DFT results

According to r²SCAN, Ti11Co4Pd9 (Cmmm, No. 65) has a convex hull distance ΔE_hull of 43 meV per atom, a crystal binding energy relative to isolated atoms of 4.96 eV/atom, a DOS at the Fermi level of 0.72 per eV per atom, an unrenormalized Sommerfeld coefficient γ0 of 41.0 mJ/(mol K²) and a mass per unit volume of 8.15 g/cc.
According to r²SCAN, Sr5Al (C2/m, No. 12) has a convex hull distance ΔE_hull of 55 meV per atom, a crystal binding energy relative to isolated atoms of 2.13 eV/atom, a DOS at the Fermi level of 0.73 per eV per atom, an unrenormalized Sommerfeld coefficient γ0 of 10.32 mJ/(mol K²) and a mass per unit volume of 2.70 g/cc.
At the r²SCAN level, La2Cu3Ga5 (Ibam, No. 72) shows a convex hull distance ΔE_hull of 0.0 meV per atom, a crystal binding energy relative to isolated atoms of 3.93 eV/atom, a DOS at the Fermi level of 0.40 per eV per atom, an unrenormalized Sommerfeld coefficient γ0 of 9.4 mJ/(mol K²) and a mass per unit volume of 7.27 g/cc.
At the r²SCAN level, Mg8RhSn2 (Immm, No. 71) shows a convex hull distance ΔE_hull of 54 meV per atom, a crystal binding energy relative to isolated atoms of 2.55 eV/atom, a DOS at the Fermi level of 0.33 per eV per atom, an unrenormalized Sommerfeld coefficient γ0 of 8.5 mJ/(mol K²), a mass per unit volume of 3.80 g/cc and a formation energy with SOC of -0.221 eV/atom.
According to r²SCAN, LiMgAuSn (F-43m, No. 216) has a convex hull distance ΔE_hull of 72 meV per atom, a crystal binding energy relative to isolated atoms of 2.91 eV/atom, a DOS at the Fermi level of 0.13 per eV per atom, an unrenormalized Sommerfeld coefficient γ0 of 1.24 mJ/(mol K²), a mass per unit volume of 7.92 g/cc and a formation energy with SOC of -0.433 eV/atom.
According to r²SCAN, Au2AgSb (Pmc21, No. 26) has a convex hull distance ΔE_hull of 101 meV per atom, a crystal binding energy relative to isolated atoms of 3.03 eV/atom, a DOS at the Fermi level of 0.33 per eV per atom, an unrenormalized Sommerfeld coefficient γ0 of 3.12 mJ/(mol K²), a mass per unit volume of 12.94 g/cc and a formation energy with SOC of 0.038 eV/atom.
According to r²SCAN, ZrMoN2 (Pnma, No. 62) has a convex hull distance ΔE_hull of 0.0 meV per atom, a crystal binding energy relative to isolated atoms of 6.51 eV/atom, a DOS at the Fermi level of 0.29 per eV per atom, an unrenormalized Sommerfeld coefficient γ0 of 2.76 mJ/(mol K²) and a mass per unit volume of 8.11 g/cc.
According to r²SCAN+rVV10, In7Sn2Bi3 (P2/m) has a convex hull distance ΔE_hull of 101 meV per atom, a crystal binding energy relative to isolated atoms of 2.68 eV/atom, a DOS at the Fermi level of 0.44 per eV per atom, an unrenormalized Sommerfeld coefficient γ0 of 12.6 mJ/(mol K²), a mass per unit volume of 8.26 g/cc and a formation energy with SOC of 0.077 eV/atom.